Ba3 La1 O9 Ta2 [P-3m1]; DFT (r2SCAN); spectral reflectance R(λ) at 450 nm: 10 %; spectral reflectance R(λ) at 550 nm: 7 %; spectral reflectance R(λ) at 633 nm: 4 %; spectral reflectance R(λ) at 650 nm: 4 %
In1 S8 Ta5 [C2/m]; DFT (r2SCAN); E_form: -1.1 eV per atom
Sr2Cu2In [C2/c]; DFT (r2SCAN); plasma energy: 3.00 eV; rms Fermi velocity ⟨v_F²⟩^(1/2): 3.53 ×10⁵ m/s; electrical resistivity times electron MFP: 21.4 ×10⁻¹⁶ Ω m²; lowest plasma frequency ω_p: 2.75 eV; largest principal value of ω_p: 3.43 eV; electrical resistivity times electron mean free path (ρ·λ) for transport along the best axis: 17.7 ×10⁻¹⁶ Ω m²
AlBaSiOx glass (Al:Ba:Si = 67:23:10); r²SCAN+rVV10 (remark: a learned potential made the glass); gravimetric density: 3.617 g/cm^3; E-modulus: 76.542 GPa; average cation CN: 4.960; average bond length d_avg: 2.151 Å; ΔE_f: -3.227 eV per atom
Br2 Ce1 [R3m]; r²SCAN+rVV10; net magnetization: 0.7 μ_B/atom
SrInGeH [P3m1]; r²SCAN+rVV10; average volume per atom: 22 Å³ per atom
Fe6 V5 Zn1 [Immm]; DFT (r2SCAN); E_form: 0.0 eV per atom
Sn(100) on LaScO3(001) (orthorhombic perovskite structure); r²SCAN+rVV10 with HSE06 band edges; φ_Bn: 2.34 eV
tungsten aluminum boride (WAlB) [Cmcm]; PBEsol + SOC; TCR at 300 K: 0.41 % per K; 77 K resistivity: 3.0 μΩ cm; resistivity of a 8 nm nanowire along the most favorable of the three axes at 300 K: 28 μΩ cm; current-weighted electron mean free path at 300 K: 12 nm; τ_Drude (300 K): 20 fs; Wiedemann–Franz estimate of κ_e at T = 300 K: 31 W/(m K)
Ta4CN [C2/m]; DFT (r2SCAN); plasma energy: 5.53 eV; rms Fermi velocity ⟨v_F²⟩^(1/2): 6.54 ×10⁵ m/s; electrical resistivity times electron MFP: 11.4 ×10⁻¹⁶ Ω m²; lowest plasma frequency ω_p: 5.21 eV; largest principal value of ω_p: 5.95 eV; electrical resistivity times electron mean free path (ρ·λ) for transport along the best axis: 10.2 ×10⁻¹⁶ Ω m²
Au1 Cs1 P1 [Cmce]; r²SCAN+rVV10; net magnetization: 0.0 μ_B/atom
RbH2I3O9 [P1], Cl on O's site, site 1a at 0.0 0.58 0.06; r²SCAN with HSE06 band edges; (+/0) CTL above the VBM: 2.55 eV; (+/0) CTL below the CBM: 2.30 eV; (0/-) CTL above the VBM: 2.72 eV; (0/-) CTL below the CBM: 2.13 eV
Cd1 Fe1 La2 O6 [R-3]; DFT (r2SCAN); average volume per atom: 13 Å³ per atom
Pd1 Re3 [P6_3/mmc]; DFT (r2SCAN); Re 5d PDOS at E_F (states/eV/Re atom): 0.36; Pd 4d PDOS at E_F (states/eV/Pd atom): 0.099
Co1 Hf1 S3 Tl1 [P2_1/m]; DFT (r2SCAN); thallium electric field gradient (V_zz): -6.30 ×10²¹ V/m²; Tl quadrupolar asymmetry parameter η_Q: 1; cobalt electric field gradient (V_zz): 2.04 ×10²¹ V/m²; Co quadrupolar asymmetry parameter η_Q: 0.38; size of the Co NMR quadrupolar coupling C_Q: 20.7 MHz; highest ν_NQR(Co): 4.37 MHz
Cs1 Se2 Si1 Te1 Tl1 [C2/m]; r²SCAN+rVV10; silicon electric field gradient (V_zz): 2.21 ×10²¹ V/m²; Si quadrupolar asymmetry parameter η_Q: 0.91; tellurium electric field gradient (V_zz): -44.3 ×10²¹ V/m²; Te quadrupolar asymmetry parameter η_Q: 0.72